Simulation summary

Q: What does r2SCAN+U+rVV10 give for RhBr3 (Pnma)?
A: The cell volume V is 437.4 Å³ and the number of formula units Z is 4.

Q: What does DFT-r2SCAN give for ZrSBr (F-43m)?
A: The cell volume V (48 atoms) is 1240 Å³.

Q: What does OFR2 give for PbAg2O2 (C2/c)?
A: The cell volume V (20 atoms) is 343.6 Å³.

Task: estimate the SevenNet-l3i5 (machine-learned potential) result for RuNdBa2O6 (Fm-3m).
Answer: cell volume V (40 atoms) 635.3 Å³

Q: What does DFT-HSE06 give for SnHf2 (Cmmm)?
A: The cell volume V is 259.7 Å³ and the number of atoms in the cell is 12.

Task: estimate the r2SCAN+rVV10 result for Mo2NbC2 (R-3m).
Answer: cell volume V (hexagonal axes) 179.0 Å³ and number of atoms in the cell 15

Task: estimate the DFT-PBEsol result for VMoO5 (Amm2).
Answer: cell volume V 170.8 Å³, number of atoms in the cell 14 and volume per atom 12.20 Å³

Task: estimate the SevenNet-l3i5+D3(BJ) (machine-learned potential) result for C8H18N2Te4 (C2/m) (remark: doubtful: it relaxed to a cell whose proportions differ from the given one's by over 8%).
Answer: cell volume V 784.5 Å³ and number of formula units Z 2